According to r²SCAN+rVV10, Pt(HF$_{2}$)F$_{4}$ (C2/m) has a minimum H–F interatomic distance of 1.15 Å and a minimum Pt–F interatomic distance of 1.87 Å.
According to r²SCAN with HSE06 band edges, a largely disordered Mg electrode on a-HfSiO$_{4}$, with 4.5 O/nm² at the interface (remark: a learned potential made the glass; doubtful) has a Schottky barrier height for holes of 5.068 eV.
According to r2SCAN, Ba2MgP2 (Cmc21) has a Kurtz–Perry effective second-harmonic generation coefficient d$_{KP}$ of 13.0 pm/V, a maximum SHG coefficient d for parallel pump and harmonic polarizations of 27.3 pm/V and a Miller's rule coefficient Δ of 0.046 pm/V.
At the HSE06 level, yaroshevskite (Cu$_{9}$V$_{4}$O$_{18}$Cl$_{2}$) shows a largest magnitude of the magnetisation integrated over one Cu-centred atomic sphere of 0.76 μ_B and a largest magnitude of the magnetisation integrated over one O-centred atomic sphere of 0.14 μ_B.
At the r²SCAN + SOC level, KAgY$_{2}$Br$_{8}$ (P2/m) shows a spin-orbit-induced spin splitting in the valence band of 0.00 meV, a valence-band spin-splitting coefficient α of 0.00 eV Å, a spin splitting Δ$_{CB}$ of 0.00 meV and a spin-splitting coefficient α for conduction electrons of 0.00 eV Å.
According to r²SCAN+rVV10 shifted to the HSE06 gap, RbNa2InBr4 (P2/m) has a real part of the refractive index for E ∥ b at 589 nm of 1.92, a RI at 589 nm (vibration direction 4° from a) of 1.92 and a refractive index approximately perpendicular to (001) at a wavelength of 589 nm of 1.96.
At the PBEsol level, ScRh2Si2 (I4/mmm) shows a softest optical mode frequency at q = 0 (negative if unstable) of 144.2 cm-1, a ρ$_{ab}$ (phonon-limited, 300 K) of 23.97 μΩ cm, a phonon-limited electrical resistivity ρ$_{c}$ at 300 K of 10.80 μΩ cm, a λ of 0.277 and a mean free path of electrons at 300 K of 9.357 nm.
At the r2SCAN level, MoSi2-type Hf2Cu (I4/mmm) shows a formation enthalpy of -0.15 eV atom⁻¹.